First-principles data

Nb2Ni (P63/mmc); HSE12s; cell volume: 92.06 Å³; number of atoms in the cell: 6; volume per atom: 15.34 Å³
Cd₂SSe (P3m1, trigonal); PET-MAD-S 1.6 (machine-learned potential); cell volume: 108.1 Å³; number of formula units Z: 1
SrPbHf₂O₆ (Imm2, orthorhombic); r2SCAN meta-GGA; cell volume (Z = 2): 276.1 Å³
SnGe3O4 (Pm); r2SCAN+rVV10; cell volume: 128.9 Å³; number of formula units Z: 1